Y3Mg3Pt2Al in P-62m
functional: r2SCAN
volume of the conventional unit cell (9 atoms): 197.8 Å³

GeO2 in Fm-3m
functional: r2SCAN
volume of the conventional unit cell: 107.2 Å³
number of formula units Z: 4

In2Al6As7P in No. 156
functional: SCAN+rVV10
volume of the conventional unit cell (16 atoms): 378.6 Å³

TiMo2S4 in No. 12
functional: r2SCAN
volume of the conventional unit cell: 231.4 Å³
number of atoms in the cell: 14

Sc4InN5 in No. 166
functional: PBEsol
volume of the conventional unit cell (hexagonal axes): 344.1 Å³
number of formula units Z: 3

B3Al5N8 in Pm
functional: r2SCAN
volume of the conventional unit cell (16 atoms): 138.8 Å³
volume per atom: 8.676 Å³

SrAgP in No. 187
functional: HSEsol
volume of the conventional unit cell: 68.76 Å³
number of atoms in the cell: 3
volume per atom: 22.92 Å³

WMoRu2 in No. 139
functional: rMS-RPBEl
volume of the conventional unit cell: 117.0 Å³
number of formula units Z: 2

Ca2RhO4 in No. 65
functional: r2SCAN
volume of the conventional unit cell (14 atoms): 197.7 Å³
volume per atom: 14.12 Å³

TaV2Rh3Ni6 in C2/m
functional: HSE06
volume of the conventional unit cell (Z = 2): 289.3 Å³

Ga5AlN6 in No. 21
functional: r²SCAN0
volume of the conventional unit cell: 264.5 Å³
number of formula units Z: 2
volume per atom: 11.02 Å³

InGaPSb in No. 8
functional: rVV10
volume of the conventional unit cell: 457.4 Å³
number of formula units Z: 4